* Cd7ZnS4Te4 (R3m): Stillinger-Weber (force field) conventional cell volume (hexagonal axes) 1354 Å³, number of formula units Z 3
* Na<sub>2</sub>BaSrBi<sub>2</sub> (P-4m2, tetragonal): N12 unit cell volume (6 atoms) 245.6 Å³
* ZrNi<sub>2</sub>In<sub>3</sub> (P6/mmm, hexagonal): DFT (r2SCAN) unit cell volume 110.2 Å³, number of formula units Z 1
* Fe<sub>3</sub>Zn (Fm-3m, cubic): DFT (r2SCAN) cell volume V 194.4 Å³, number of formula units Z 4
* Pb2CdS2Se (Imm2): MACE-MPA-0 (machine-learned potential) unit-cell volume 313.0 Å³, number of formula units Z 2
* Na<sub>2</sub>VS<sub>2</sub>F (C2/m, monoclinic): MACE-MPA-0 (machine-learned potential) unit-cell volume 201.4 Å³, number of atoms in the cell 12, volume per atom 16.78 Å³
* PdBiAs (P2<sub>1</sub>3, cubic): DFT (PBEsol) conventional cell volume (Z = 4) 256.0 Å³
* CsRbH<sub>2</sub> (R-3m, rhombohedral): MACE-MPA-0 (machine-learned potential) unit cell volume (hexagonal axes) 353.4 Å³, number of formula units Z 3
* Sc<sub>4</sub>BiS<sub>2</sub> (Cmcm, orthorhombic): r²SCAN+rVV10 cell volume (28 atoms) 577.6 Å³
* Cd4ZnTe5 (Imm2): bond-order (force field) unit cell volume 652.1 Å³, number of formula units Z 2, volume per atom 32.61 Å³
* Cu2MgSiTe4 (P-42m): r²SCAN+rVV10 volume of the unit cell 219.2 Å³, number of formula units Z 1
* ZrTaHf6 (Amm2): HSEsol unit-cell volume (16 atoms) 344.9 Å³